We ran r2SCAN+U on NaCrO5S (C2/c) and found that its maximum atomic magnetic moment μ_max is 2.20 Bohr magnetons, its magnetisation μ_0M is 0.00 T and its magnetic energy difference ΔE = E_other − E_FM (lowest-energy other order) is -65 meV per magnetic atom.
We ran r2SCAN on NiCs2Sb2 (Ibam) (remark: the magnetic order is undecided) and found that its maximum atomic magnetic moment μ_max is 0.03 Bohr magnetons, its magnetisation μ_0M is 0.01 T and its abs(P(E_F)) is 26 %.
We ran r2SCAN on MnCu4Te4 (I-42m) and found that its maximum atomic magnetic moment μ_max is 4.02 Bohr magnetons, its magnetisation μ_0M is 0.20 T, its abs(P(E_F)) is 31 % and its magnetic energy difference ΔE = E_other − E_FM (lowest-energy other order) is 25 meV per magnetic atom.
We ran r2SCAN+U on Li5Fe4O9 (P1) and found that its maximum atomic magnetic moment μ_max is 3.69 Bohr magnetons, its magnetisation μ_0M is 0.00 T and its magnetic energy difference ΔE = E_other − E_FM (lowest-energy other order) is -215 meV per magnetic atom.
We ran r2SCAN+rVV10 on Rb2WCl6 (I4/mmm) and found that its maximum atomic magnetic moment μ_max is 1.16 Bohr magnetons and its magnetisation μ_0M is 0.00 T.
When CuLa4O7 (C2/m) is calculated with r2SCAN, the maximum atomic magnetic moment μ_max is 0.45 Bohr magnetons, the magnetisation μ_0M is 0.00 T and the magnetic energy difference ΔE = E_other − E_FM (lowest-energy other order) is -64 meV per magnetic atom.
When rhombohedral MnHgO3 is calculated with r2SCAN+U, the maximum atomic magnetic moment μ_max is 2.81 Bohr magnetons, the magnetisation μ_0M is 0.65 T and the magnetic energy difference ΔE = E_other − E_FM (lowest-energy other order) is 8 meV per magnetic atom.
We ran r2SCAN on Pt7Yb2Rb2 (P-3m1) and found that its maximum atomic magnetic moment μ_max is 0.32 Bohr magnetons, its magnetisation μ_0M is 0.03 T, its abs(P(E_F)) is 61 % and its magnetic energy difference ΔE = E_other − E_FM (lowest-energy other order) is 0.0 meV per magnetic atom.